Computed values

CuGa$_{3}$Bi$_{2}$Se$_{2}$ (P$\bar{4}$m2)
functional: PBEsol
unit cell volume: 211.0 Å³
number of atoms in the cell: 8

Sc3Ir2Ag (P4/mmm)
functional: r2SCAN
conventional cell volume: 106.3 Å³
number of formula units Z: 1
volume per atom: 17.71 Å³

FeTa2S6 (P1)
functional: r2SCAN+U
cell volume: 190.4 Å³
number of atoms in the cell: 9

Ge$_{3}$Si$_{2}$ (R3m)
functional: MACE-MPA-0 (machine-learned potential)
unit cell volume (hexagonal axes): 661.2 Å³
number of atoms in the cell: 30
volume per atom: 22.04 Å³

NiAs-type aluminum monophosphide
functional: PBEsol
conventional cell volume (Z = 2): 63.58 Å³

SnPBr (Cm)
functional: PBEsol
unit cell volume (24 atoms): 661.6 Å³
volume per atom: 27.57 Å³

InGaMgO4 (R3m)
functional: PBEsol
volume of the unit cell (hexagonal axes): 245.0 Å³
number of formula units Z: 3

Ru$_{3}$NiAl$_{4}$ (Cmmm)
functional: r2SCAN
cell volume V (Z = 2): 206.9 Å³
volume per atom: 12.93 Å³

NiSbTe$_{4}$ (P2/m)
functional: LDA
cell volume V (6 atoms): 155.8 Å³

MoCrSi4 (C2/m)
functional: r2SCAN
unit cell volume (12 atoms): 150.4 Å³

MgYZn$_{2}$In (I$\bar{4}$m2)
functional: OFR2
unit-cell volume (10 atoms): 202.8 Å³

Cd$_{2}$HgZnTe$_{3}$S (Pmm2)
functional: r2SCAN
volume of the conventional unit cell: 246.0 Å³
number of atoms in the cell: 8

InAl$_{2}$NSb$_{2}$ (I$\bar{4}$m2)
functional: PET-OMat-S (machine-learned potential)
cell volume V (12 atoms): 275.2 Å³

Ba6AlPbSb (P-6)
functional: PBEsol
unit cell volume: 372.2 Å³
number of formula units Z: 1

Ta3Os3Be2Si (P-62m)
functional: r2SCAN
volume of the unit cell: 242.3 Å³
number of atoms in the cell: 18

Ba$_{3}$SnS$_{4}$ (Pm$\bar{3}$m)
functional: optB88-vdW
cell volume: 256.1 Å³
number of formula units Z: 1

MgAg$_{3}$ZnGa (P2$_{1}$/m)
functional: r2SCAN
cell volume (Z = 2): 204.0 Å³

antimony sulfide bromide (P2$_{1}$/m)
functional: r2SCAN+D4
volume of the unit cell (6 atoms): 174.8 Å³
volume per atom: 29.14 Å³

RuRhNiCo (Cmm2)
functional: HSE06
remark: doubtful: the cell isn't fully relaxed
volume of the conventional unit cell (Z = 2): 106.2 Å³
volume per atom: 13.28 Å³

FeCo$_{4}$Pt$_{6}$Cu (Pmm2)
functional: EAM (force field)
volume of the unit cell: 154.3 Å³
number of formula units Z: 1

HfFe$_{3}$Al$_{2}$ (Cmmm)
functional: r2SCAN
remark: doubtful: the cell isn't fully relaxed
unit cell volume: 163.1 Å³
number of formula units Z: 2
volume per atom: 13.59 Å³

RbCuAg2TeSe (Cm)
functional: r2SCAN
volume of the unit cell (Z = 2): 389.1 Å³

IrV$_{2}$O$_{6}$ (P2$_{1}$/c)
functional: r2SCAN
unit-cell volume: 181.8 Å³
number of atoms in the cell: 18
volume per atom: 10.10 Å³

NiCu (Pmmn)
functional: r2SCAN
volume of the conventional unit cell: 43.73 Å³
number of atoms in the cell: 4

CoPt$_{2}$NiGe$_{4}$ (Pm)
functional: r2SCAN
unit cell volume: 117.7 Å³
number of atoms in the cell: 8

Na2CrO4 (I-42m)
functional: HSE06
volume of the conventional unit cell: 247.1 Å³
number of atoms in the cell: 14
volume per atom: 17.65 Å³

GeF4 (C2/c)
functional: HSE06+D3
volume of the unit cell: 313.7 Å³
number of formula units Z: 4

Ti2Ta3C4F (P3m1)
functional: r2SCAN+rVV10
unit cell volume (20 atoms): 225.8 Å³

Gd$_{2}$PtAl$_{6}$Ge$_{4}$ (R$\bar{3}$m)
functional: r2SCAN
cell volume (hexagonal axes, Z = 3): 784.7 Å³

hafnium(IV) sulfide (P6$_{3}$mc)
functional: vdW-DF3-opt2
volume of the unit cell: 132.8 Å³
number of atoms in the cell: 6

wurtzite indium monophosphide
functional: PET-OMAD-S (machine-learned potential)
unit cell volume: 101.7 Å³
number of formula units Z: 2

TaNb$_{2}$AsP$_{2}$ (Imm2)
functional: PBEsol
unit cell volume: 385.0 Å³
number of formula units Z: 4
volume per atom: 16.04 Å³